Simulation summary

1. orthorhombic mercury oxide, +2% biaxial strain in the (001) plane: PET-OMAD-S+D3(BJ) (machine-learned potential) (remark: without LO-TO splitting) ω_max(Γ) 584 cm⁻¹
2. H₄IN phase III, Te_I, 1 in 8: DD-r2SCANH theoretical E_LUMO − E_HOMO 2.580 eV, total magnetic moment per cell 1 Bohr magnetons, maximum local spin moment 0.583 Bohr magnetons
3. LaLi₂NpO₆ (space group R-3), 237Np Mössbauer spectroscopy: r2SCAN chemical isomer shift of neptunium with respect to NpAl₂ -84 mm/s, electric quadrupole interaction parameter eQV_zz for neptunium 20.00 mm/s, Vzz at the Np nucleus 10.2 ×10²¹ V/m², Np quadrupolar asymmetry parameter ηQ 0.00
4. C₈H₁₀Li₄O₁₃ (space group C222₁): r2SCAN+rVV10 shear modulus of elasticity 15.2 GPa, E-modulus 39.8 GPa, Poisson's ratio ν 0.31, ρ_calc 1.81 g/cm³, bulk modulus B 30.2 GPa, elastic anisotropy (universal index) 0.96
5. Cs3B3O4(OH)4·2H2O (space group Cmc21): r2SCAN O 2p orbital occupancy per atom 5.0, occupied O 2p band center relative to the valence band maximum -3.07 eV
6. CHgNiRh₂ (space group P4/mmm): r2SCAN ΔEf 0.05 eV/atom
7. sodium fluorotitanate (space group P321): r2SCAN bulk modulus K 35 GPa
8. GeMn₄SiV₂ (space group P4/mmm): r2SCAN ρ_calc 6.51 g/cm³